| compound | symmetry | method | remark | result |
|---|---|---|---|---|
| TaMo3S8 | Pmm2 | GFN1-xTB (tight binding) | doubtful: it relaxed to a cell whose proportions differ from the given one's by over 8% | volume of the conventional unit cell 208.8 Å³; number of atoms in the cell 12 |
| potassium orthotungstate | C2/m | r²SCANh | - | volume of the conventional unit cell (Z = 4) 509.6 Å³ |
| Y2Ga3Al3 | Pmmm | HSE06 | - | volume of the conventional unit cell 152.9 Å³; number of formula units Z 1; volume per atom 19.11 Å³ |
| Co2FeSn | P4/mmm | HSE06 | - | volume of the conventional unit cell 54.38 Å³; number of formula units Z 1 |